First-principles data

When BaNi2Sb2 in I4/mmm is calculated with r2SCAN meta-GGA, the unscreened free-electron (Drude) plasma energy is 4.07 eV, the smallest principal value of unscreened ħω_p is 3.87 eV, the energy of the lowest-lying plasmon is 12.18 eV, the LSPR quality factor −ε′/ε″ (λ = 633 nm) is 0.15, the opaque-surface solar absorptance α_sol is 48 % and the light transmittance τ_v of a 10 nm layer is 47 %.